AuAlTe2 (Pccm); r2SCAN + spin-orbit coupling; undoped Seebeck coefficient (600 K) -201 μV/K; undoped Seebeck coefficient (900 K) -131 μV/K
Y2MgTe4 (No. 12); r2SCAN + spin-orbit coupling (remark: The undoped crystal's own electrons and holes change the coefficient by 10 μV/K or more up to 10¹⁸ per cm³ at 900 K, and the second set's often at heavier doping and lower temperature too. Those values hang on the gap, and on giving electrons and holes the same relaxation time. r2SCAN usually makes a gap too narrow. HSE06 gives these bands a gap of 1.25 eV); undoped Seebeck coefficient (best conducting, 600 K) -401 μV/K; undoped Seebeck coefficient (best conducting, 900 K) -278 μV/K; undoped Seebeck coefficient (second, 600 K) 10 μV/K; undoped Seebeck coefficient (second, 900 K) 7 μV/K; undoped Seebeck coefficient (third, 600 K) 706 μV/K; undoped Seebeck coefficient (third, 900 K) 553 μV/K
In2SiTe6 (No. 15); HSE06 + spin-orbit coupling; undoped Seebeck coefficient (best conducting, 600 K) -896 μV/K; undoped Seebeck coefficient (best conducting, 900 K) -619 μV/K; undoped Seebeck coefficient (second, 600 K) -9 μV/K; undoped Seebeck coefficient (second, 900 K) 70 μV/K; undoped Seebeck coefficient (third, 600 K) 211 μV/K; undoped Seebeck coefficient (third, 900 K) 131 μV/K
RuSi2 (Cmce); r2SCAN + spin-orbit coupling (remark: The undoped crystal's own electrons and holes change the coefficient by 10 μV/K or more up to 10¹⁸ per cm³ at 900 K, and the second set's often at heavier doping and lower temperature too. Those values hang on the gap, and on giving electrons and holes the same relaxation time. HSE06 gives these bands a gap of 1.13 eV); undoped Seebeck coefficient (a, 600 K) 591 μV/K; undoped Seebeck coefficient (a, 900 K) 410 μV/K; undoped Seebeck coefficient (b, 600 K) 401 μV/K; undoped Seebeck coefficient (b, 900 K) 284 μV/K; undoped Seebeck coefficient (c, 600 K) 607 μV/K; undoped Seebeck coefficient (c, 900 K) 418 μV/K